Simulation summary

Crystal; Symmetry; Functional; abs(m_spin) on Ir (SOC) [Bohr magnetons]
Cs1 Ir1 O8 P2; C2/m, No. 12; r2SCAN; 0.61